DFT results

triclinic SnAl2FeO6 (P1, no. 1) / r2SCAN+U / average iron spin moment with its induced spin polarisation included 4 μB
tetragonal Mn2Rb3F7 (I4/mmm, no. 139) / r2SCAN+U / average manganese spin moment with its induced spin polarisation included 5 μB
rhombohedral Sn3EuI8 (R-3m, no. 166) / r2SCAN+U / average europium spin moment with its induced spin polarisation included 6.96 μB
hexagonal CrPdS2 (P63/mmc, no. 194) / r2SCAN meta-GGA / average chromium spin moment with its induced spin polarisation included 1.92 μB
rhombohedral Cr3GaZn2Se8 (R-3m, no. 166) / r2SCAN meta-GGA / average chromium spin moment with its induced spin polarisation included 3 μB
Na2MnTe2 (Ibam) / r2SCAN meta-GGA / average manganese spin moment with its induced spin polarisation included 4.8 μB